First-principles data

r2SCAN meta-GGA run on Mg2CuAu (Fm-3m) finished: unscreened plasma energy of free electrons = 8.38 eV, lowest plasmon = 9.39 eV, plasmonic quality −ε1/ε2 at 633 nm = 0.91, sunlight absorbed by an opaque piece = 18 %, daylight through a 10 nm film = 21 %, mean interband ε2 from 800 to 2500 nm = 20
r2SCAN meta-GGA run on HfRhPt6 (P4/mmm) finished: unscreened plasma energy of free electrons = 4.61 eV, least unscreened plasma energy over polarisations = 4.35 eV, sunlight absorbed by an opaque piece = 35 %, daylight through a 10 nm film = 13 %, width of hyperbolic range = 0.00 eV, mean interband ε2 from 800 to 2500 nm = 52
r2SCAN meta-GGA run on PaOsSn (P-62m) finished: unscreened plasma energy of free electrons = 1.87 eV, least unscreened plasma energy over polarisations = 1.47 eV, lowest plasmon = 16.41 eV, sunlight absorbed by an opaque piece = 47 %, daylight through a 10 nm film = 17 %, width of hyperbolic range = 0.00 eV
r2SCAN meta-GGA run on FeZn3 (Pm-3m) finished: unscreened plasma energy of free electrons = 6.96 eV, lowest plasmon = 14.28 eV, sunlight absorbed by an opaque piece = 40 %, daylight through a 10 nm film = 27 %, mean interband ε2 from 800 to 2500 nm = 8.1
r2SCAN meta-GGA run on La3CoIn (Pm-3m) finished: unscreened plasma energy of free electrons = 4.14 eV, lowest plasmon = 10.42 eV, plasmonic quality −ε1/ε2 at 633 nm = 0.02, sunlight absorbed by an opaque piece = 42 %, daylight through a 10 nm film = 26 %, mean interband ε2 from 800 to 2500 nm = 34
r2SCAN meta-GGA run on CrFeB3 (chromium iron boride) (Cmcm) finished: unscreened plasma energy of free electrons = 2.85 eV, least unscreened plasma energy over polarisations = 2.25 eV, sunlight absorbed by an opaque piece = 45 %, daylight through a 10 nm film = 20 %, width of hyperbolic range = 0.00 eV, mean interband ε2 from 800 to 2500 nm = 36
r2SCAN meta-GGA run on Mg2NbIr3 (Cmmm) finished: unscreened plasma energy of free electrons = 2.60 eV, least unscreened plasma energy over polarisations = 1.69 eV, lowest plasmon = 18.26 eV, sunlight absorbed by an opaque piece = 45 %, daylight through a 10 nm film = 21 %, width of hyperbolic range = 0.00 eV
r2SCAN meta-GGA run on Y-Pd-In-Al compound Y3PdIn2Al3 (P-62m) finished: unscreened plasma energy of free electrons = 2.88 eV, least unscreened plasma energy over polarisations = 2.39 eV, lowest plasmon = 13.56 eV, sunlight absorbed by an opaque piece = 47 %, daylight through a 10 nm film = 22 %, width of hyperbolic range = 0.00 eV
r2SCAN meta-GGA run on PtCu5 (Cm) finished: unscreened plasma energy of free electrons = 6.63 eV, least unscreened plasma energy over polarisations = 6.29 eV, plasmonic quality −ε1/ε2 at 633 nm = 0.53, sunlight absorbed by an opaque piece = 30 %, daylight through a 10 nm film = 25 %, width of hyperbolic range = 0.00 eV
r2SCAN meta-GGA run on Ca-Sc-Pt-Al compound Ca2ScPt4Al3 (P-4m2) finished: unscreened plasma energy of free electrons = 3.40 eV, least unscreened plasma energy over polarisations = 2.01 eV, lowest plasmon = 11.59 eV, plasmonic quality −ε1/ε2 at 633 nm = 0.66, sunlight absorbed by an opaque piece = 38 %, daylight through a 10 nm film = 37 %
r2SCAN meta-GGA run on Nb-Co-Pt compound NbCoPt2 (P4/mmm) finished: unscreened plasma energy of free electrons = 3.89 eV, lowest plasmon = 21.82 eV, sunlight absorbed by an opaque piece = 39 %, daylight through a 10 nm film = 12 %, width of hyperbolic range = 0.00 eV, mean interband ε2 from 800 to 2500 nm = 41
r2SCAN meta-GGA run on La2Rh2Ga (Cmce) finished: unscreened plasma energy of free electrons = 3.18 eV, least unscreened plasma energy over polarisations = 2.72 eV, lowest plasmon = 12.04 eV, sunlight absorbed by an opaque piece = 44 %, daylight through a 10 nm film = 22 %, width of hyperbolic range = 0.00 eV
r2SCAN+rVV10 run on Na2Sn3Te6 (sodium tin telluride) (C2/m) finished: unscreened plasma energy of free electrons = 3.11 eV, least unscreened plasma energy over polarisations = 1.85 eV, lowest plasmon = 14.47 eV, sunlight absorbed by an opaque piece = 65 %, daylight through a 10 nm film = 47 %, width of hyperbolic range = 0.24 eV
r2SCAN meta-GGA run on HfAu (P4/nmm) finished: unscreened plasma energy of free electrons = 4.49 eV, least unscreened plasma energy over polarisations = 3.72 eV, lowest plasmon = 13.25 eV, sunlight absorbed by an opaque piece = 49 %, daylight through a 10 nm film = 22 %, width of hyperbolic range = 0.00 eV
r2SCAN meta-GGA run on Ca3Rh2Si4 (calcium rhodium silicide) (C2/m) finished: unscreened plasma energy of free electrons = 3.24 eV, least unscreened plasma energy over polarisations = 1.88 eV, lowest plasmon = 15.22 eV, sunlight absorbed by an opaque piece = 50 %, daylight through a 10 nm film = 34 %, width of hyperbolic range = 0.00 eV
r2SCAN meta-GGA run on Y-Pd-Ga-Sn compound Y2Pd4Ga3Sn (P-4m2) finished: unscreened plasma energy of free electrons = 4.54 eV, least unscreened plasma energy over polarisations = 3.42 eV, lowest plasmon = 13.39 eV, plasmonic quality −ε1/ε2 at 633 nm = 0.57, sunlight absorbed by an opaque piece = 37 %, daylight through a 10 nm film = 37 %
r2SCAN meta-GGA run on Pt6In2B (platinum indium boride) (Fm-3m) finished: unscreened plasma energy of free electrons = 3.59 eV, lowest plasmon = 21.60 eV, plasmonic quality −ε1/ε2 at 633 nm = 0.32, sunlight absorbed by an opaque piece = 41 %, daylight through a 10 nm film = 19 %, mean interband ε2 from 800 to 2500 nm = 24
r2SCAN meta-GGA run on Ba-Sr-In-Ga compound Ba2Sr3InGa5 (P-6m2) finished: unscreened plasma energy of free electrons = 2.38 eV, lowest plasmon = 10.59 eV, sunlight absorbed by an opaque piece = 45 %, daylight through a 10 nm film = 29 %, width of hyperbolic range = 0.00 eV, mean interband ε2 from 800 to 2500 nm = 32
r2SCAN meta-GGA run on Mg-Rh-In compound Mg8RhIn2 (Immm) finished: unscreened plasma energy of free electrons = 5.31 eV, lowest plasmon = 11.66 eV, plasmonic quality −ε1/ε2 at 633 nm = 0.36, sunlight absorbed by an opaque piece = 31 %, daylight through a 10 nm film = 15 %, width of hyperbolic range = 0.00 eV
r2SCAN meta-GGA run on Cs-Na-Au compound CsNaAu (I4/mmm) finished: unscreened plasma energy of free electrons = 1.98 eV, least unscreened plasma energy over polarisations = 1.29 eV, lowest plasmon = 2.14 eV, width of clear window above plasmon = 0.10 eV, plasmonic quality −ε1/ε2 at 633 nm = 1.2, sunlight absorbed by an opaque piece = 55 %
r2SCAN meta-GGA run on Pd6AuAl2 (C2/m) finished: unscreened plasma energy of free electrons = 5.28 eV, least unscreened plasma energy over polarisations = 4.38 eV, plasmonic quality −ε1/ε2 at 633 nm = 0.37, sunlight absorbed by an opaque piece = 35 %, daylight through a 10 nm film = 25 %, width of hyperbolic range = 0.00 eV
r2SCAN meta-GGA run on Mg-Ag-In-Sn compound MgAg7In2Sn2 (I4/mmm) finished: unscreened plasma energy of free electrons = 5.86 eV, least unscreened plasma energy over polarisations = 4.41 eV, lowest plasmon = 9.49 eV, plasmonic quality −ε1/ε2 at 633 nm = 1.5, sunlight absorbed by an opaque piece = 18 %, daylight through a 10 nm film = 23 %
r2SCAN meta-GGA run on Cu-Ga compound Cu3Ga (Pm-3m) finished: unscreened plasma energy of free electrons = 8.96 eV, lowest plasmon = 15.53 eV, plasmonic quality −ε1/ε2 at 633 nm = 0.75, sunlight absorbed by an opaque piece = 21 %, daylight through a 10 nm film = 29 %, mean interband ε2 from 800 to 2500 nm = 11
r2SCAN meta-GGA run on Pt-Cu-Ga compound PtCu5Ga2 (Pbam) finished: unscreened plasma energy of free electrons = 5.86 eV, least unscreened plasma energy over polarisations = 5.68 eV, lowest plasmon = 16.50 eV, plasmonic quality −ε1/ε2 at 633 nm = 0.70, sunlight absorbed by an opaque piece = 27 %, daylight through a 10 nm film = 31 %